Calculations on SrMg in Pm-3m with r2SCAN yield an elastic modulus c11 of 27.6 GPa, an elastic modulus c12 of 17.0 GPa and an elastic modulus c44 of 20.9 GPa.
Calculations on rhombohedral Al2Zn3Se6 in R3, #146 with r2SCAN yield an elastic modulus c15 of -0.2 GPa.
Calculations on monoclinic NaCo3H2P3O12 in C2/c, #15 with r2SCAN+U yield an elastic modulus c46 of 10.8 GPa.
With r2SCAN, we obtain for cubic InMg23Ba6 in Fm-3m, #225 an elastic modulus c11 of 45.7 GPa, an elastic modulus c12 of 16.9 GPa and an elastic modulus c44 of 14.8 GPa.
With r2SCAN+U, we obtain for La3Fe2O10 in C2/m an elastic modulus c44 of 44.1 GPa, an elastic modulus c55 of 79.4 GPa, an elastic modulus c66 of 50.1 GPa, an elastic modulus c15 of -12.3 GPa, an elastic modulus c25 of -2.1 GPa and an elastic modulus c35 of 20.2 GPa.
With r2SCAN+rVV10, we obtain for orthorhombic EuK4P2S8 in Ibam, #72 an elastic modulus c11 of 55.3 GPa, an elastic modulus c12 of 9.1 GPa, an elastic modulus c13 of 18.5 GPa, an elastic modulus c22 of 44.1 GPa, an elastic modulus c23 of 14.6 GPa and an elastic modulus c33 of 52.0 GPa.
With r2SCAN+rVV10, we obtain for C16H22N2 in P-1 an elastic modulus c44 of 3.7 GPa, an elastic modulus c55 of 5.7 GPa, an elastic modulus c66 of 14.8 GPa, an elastic modulus c14 of -1.8 GPa, an elastic modulus c15 of -5.0 GPa and an elastic modulus c16 of 7.3 GPa.
Calculations on orthorhombic AlCuMg in Imma, #74 with r2SCAN yield an elastic modulus c44 of 73.1 GPa, an elastic modulus c55 of 72.0 GPa and an elastic modulus c66 of 46.6 GPa.
Calculations on orthorhombic ScAg2F6 in Pnnm, #58 with r2SCAN yield an elastic modulus c11 of 26.6 GPa, an elastic modulus c12 of 22.8 GPa, an elastic modulus c13 of 39.8 GPa, an elastic modulus c22 of 65.9 GPa, an elastic modulus c23 of 39.0 GPa and an elastic modulus c33 of 98.9 GPa.
With r2SCAN, we obtain for K8(H6TeO6)(P8O24)·2H2O in P-1 an elastic modulus c24 of 0.1 GPa, an elastic modulus c25 of 0.1 GPa, an elastic modulus c26 of 5.3 GPa, an elastic modulus c34 of -4.9 GPa, an elastic modulus c35 of -2.8 GPa and an elastic modulus c36 of -1.2 GPa.
With r2SCAN, we obtain for orthorhombic MnYC2 in Amm2, #38 an elastic modulus c11 of 193 GPa, an elastic modulus c12 of 46.9 GPa, an elastic modulus c13 of 67.1 GPa, an elastic modulus c22 of 369 GPa, an elastic modulus c23 of 118 GPa and an elastic modulus c33 of 320 GPa.
With r2SCAN, we obtain for orthorhombic Ir5Mn in Amm2, #38 an elastic modulus c11 of 561 GPa, an elastic modulus c12 of 193 GPa, an elastic modulus c13 of 205 GPa, an elastic modulus c22 of 584 GPa, an elastic modulus c23 of 181 GPa and an elastic modulus c33 of 529 GPa.
With r2SCAN, we obtain for rhombohedral Al7Mg2Sr3 in R-3m, #166 an elastic modulus c11 of 99.4 GPa, an elastic modulus c12 of 20.6 GPa, an elastic modulus c13 of 28.0 GPa, an elastic modulus c33 of 109 GPa, an elastic modulus c44 of 40.1 GPa and an elastic modulus c14 of -1.2 GPa.
With r2SCAN+rVV10, we obtain for AgAlSe2 in P-4m2 an elastic modulus c11 of 99.0 GPa, an elastic modulus c12 of 31.7 GPa, an elastic modulus c13 of 53.7 GPa, an elastic modulus c33 of 88.6 GPa, an elastic modulus c44 of 17.3 GPa and an elastic modulus c66 of 8.1 GPa.
Calculations on tetragonal Fe4NbZr3 in P4/mmm, #123 with r2SCAN yield an elastic modulus c11 of 269 GPa, an elastic modulus c12 of 80.9 GPa, an elastic modulus c13 of 84.2 GPa, an elastic modulus c33 of 258 GPa, an elastic modulus c44 of 37.3 GPa and an elastic modulus c66 of 40.6 GPa.
With r2SCAN, we obtain for La8Ir3PdAu4 in R-3m an elastic modulus c11 of 98.7 GPa, an elastic modulus c12 of 46.2 GPa, an elastic modulus c13 of 52.1 GPa, an elastic modulus c33 of 84.7 GPa, an elastic modulus c44 of 32.4 GPa and an elastic modulus c14 of -11.0 GPa.
With r2SCAN+U and PBEsol+U, we obtain for monoclinic VTiMnSe4 in Cm, #8 an elastic modulus c11 of 95.6 GPa, an elastic modulus c12 of 28.6 GPa, an elastic modulus c13 of 33.2 GPa, an elastic modulus c22 of 117 GPa, an elastic modulus c23 of 34.3 GPa and an elastic modulus c33 of 101 GPa.
With r2SCAN, we obtain for monoclinic sodium zinc orthosilicate in Pc, #7 an elastic modulus c11 of 131 GPa, an elastic modulus c12 of 39.7 GPa, an elastic modulus c13 of 70.7 GPa, an elastic modulus c22 of 125 GPa, an elastic modulus c23 of 84.7 GPa and an elastic modulus c33 of 132 GPa.
With r2SCAN, we obtain for CrAu8 in I4/mmm an elastic modulus c11 of 176 GPa, an elastic modulus c12 of 126 GPa, an elastic modulus c13 of 140 GPa, an elastic modulus c33 of 165 GPa, an elastic modulus c44 of 31.3 GPa and an elastic modulus c66 of 14.8 GPa.
Calculations on monoclinic Al11NiLa in C2/m, #12 with r2SCAN yield an elastic modulus c11 of 157 GPa, an elastic modulus c12 of 55.6 GPa, an elastic modulus c13 of 67.3 GPa, an elastic modulus c22 of 174 GPa, an elastic modulus c23 of 71.3 GPa and an elastic modulus c33 of 101 GPa.
With r2SCAN, we obtain for Ca3Ge2As4 in P21/c an elastic modulus c46 of 6.0 GPa.
With r2SCAN+rVV10, we obtain for Cs2AgYBr6 in Fm-3m an elastic modulus c11 of 46.4 GPa, an elastic modulus c12 of 18.3 GPa and an elastic modulus c44 of 9.3 GPa.
Calculations on orthorhombic PdNb2 in Fmmm, #69 with r2SCAN yield an elastic modulus c11 of 230 GPa, an elastic modulus c12 of 183 GPa, an elastic modulus c13 of 162 GPa, an elastic modulus c22 of 270 GPa, an elastic modulus c23 of 115 GPa and an elastic modulus c33 of 323 GPa.
Calculations on tetragonal RuFeCaAs2 in I-4m2, #119 with r2SCAN yield an elastic modulus c11 of 139 GPa, an elastic modulus c12 of 54.7 GPa, an elastic modulus c13 of 68.7 GPa, an elastic modulus c33 of 80.2 GPa, an elastic modulus c44 of 13.2 GPa and an elastic modulus c66 of 42.2 GPa.